Calculated properties

compound	symmetry	case	functional	remark	result
hexagonal BCaNi2	P6222	-	DFT-r2SCAN	-	DOS at E_F 0.49 per eV per atom
hexagonal SV	P-6m2	-	DFT-r2SCAN	-	relative change in magnetic moment per unit volumetric strain, (dM/M)/(dV/V) 11.5; bulk modulus B 127 GPa
monoclinic C12H10Hg	P21/c	-	r²SCAN+rVV10	-	Bader partial charge averaged over Hg sites 0.55 e; Bader partial charge averaged over C sites -0.08 e; Bader partial charge averaged over H sites 0.04 e
Ni2Se	Cmcm	-	r²SCAN+rVV10	-	nearest-neighbour bond length d(Ni–Se) 2.30 angstrom
TiSnO4	P-421m	temperature: 300, grain: 20	DFT-r2SCAN	-	κ_L along c at 300 K (r2SCAN-BTE) 7.38 W/m·K
rhombohedral BiS2Zr	R-3m	-	DFT-r2SCAN	-	λ at the reflectance dip 520 nm; dip reflectance 32 %
GaAlNAs	P2221	+2% biaxial strain in the (010) plane	N12-SX	doubtful: the average over energy may be far from the value at the Fermi level itself, and can even change the other way	average DOS within approximately ±0.2 eV of the Fermi level 0.052 states/eV per atom
Mg2P2Se6	R-3	at 600 K	r²SCAN+rVV10	-	frequency at 50% cumulative lattice thermal conductivity for 100 nm grains 50 cm^-1; frequency at 90% cumulative lattice thermal conductivity for 100 nm grains 99 cm^-1